Computed values

| crystal | functional | remark | effective work function (EWF) [eV] |
|---|---|---|---|
| TlW/amorphous HfSiO4 | r2SCAN meta-GGA | a learned potential made the glass; this method failed a lab check: effective work function on HfO₂ | 4.08 |
| largely disordered Ir3La/amorphous ZrO2 | r2SCAN meta-GGA | a learned potential made the glass; this method failed its lab check | 4.098 |
| crystalline Ir3Al on amorphous ZrO2 with 4.5 O/nm² between them | r2SCAN meta-GGA | a learned potential made the glass; this method failed its lab check | 5.036 |
| crystalline MoRe/amorphous HfO2, interfacial oxygen 2 nm⁻² | r2SCAN meta-GGA | a learned potential made the glass; this method failed its lab check | 4.500 |
| crystalline NbRe on amorphous HfO2 with 4.5 O/nm² between them | r2SCAN meta-GGA | a learned potential made the glass; this method failed its lab check | 4.199 |
| CoW on amorphous ZrO2 | r2SCAN meta-GGA | a learned potential made the glass; this method failed a lab check: effective work function on HfO₂ | 4.26 |
| Hf3Ag/amorphous ZrO2 | r2SCAN meta-GGA | a learned potential made the glass; this method failed a lab check: effective work function on HfO₂ | 3.721 |